DFT results

With r2SCAN, we obtain for Pd8InBi2 in Immm, No. 71 a ΔHf of -0.33 eV per atom.